Calculated properties

Cu(111) on Ta2O5(110) (B-type pentoxide structure) / r2SCAN+rVV10 with HSE06 band edges / Ec − EF at the interface: 1.83 eV
c-BN(001)–ZrGe interface / r2SCAN with HSE06 band edges (remark: this method failed its lab check) / Ec − EF at the interface: 3.13 eV / EF − Ev at the interface: 2.65 eV
4H-SiC(000-1)–Ti3SiC2 interface / r2SCAN with HSE06 band edges (remark: this method failed its lab check) / Ec − EF at the interface: 0.49 eV / EF − Ev at the interface: 2.65 eV; vs experimental value: Ti3SiC2 on SiC (4H): Schottky barrier for holes = 0.46 eV (1e+20 carriers per cm³, annealed ohmic contact, Al-implanted p-type (Al concentration given), thermionic field emission fit, contact resistivity vs temperature)
InSe(0001) [P63/mmc] covered by hexagonal Mg(0001) / r2SCAN+rVV10 with HSE06 band edges (remark: this method failed a lab check: a barrier's change between two metals on one substrate) / Ec − EF at the interface: -0.32 eV / EF − Ev at the interface: 1.44 eV
rhombohedral LaCuO2(11-20) covered by α-Ga(111) / r2SCAN+rVV10 with HSE06 band edges (remark: this method failed a lab check: a barrier's change between two metals on one substrate) / Ec − EF at the interface: 1.27 eV / EF − Ev at the interface: 2.54 eV
Co(0001) on Ca-terminated CaZrO3(010) / r2SCAN+rVV10 with HSE06 band edges / Ec − EF at the interface: 1.92 eV
ZrSi on AlGaAs2(110) / r2SCAN with HSE06 band edges (remark: this method failed a lab check: a barrier's change between two contacts on one III–V crystal; this method failed a lab check: a barrier's change between two nitrides or other such compounds on Si or Ge) / Ec − EF at the interface: 0.85 eV / EF − Ev at the interface: 0.89 eV
InSe(0001) [P63/mmc] covered by rhombohedral Y2C(0001) / r2SCAN+rVV10 with HSE06 band edges (remark: this method failed a lab check: a barrier's change between two metals on one substrate) / Ec − EF at the interface: 0.463 eV / EF − Ev at the interface: 0.659 eV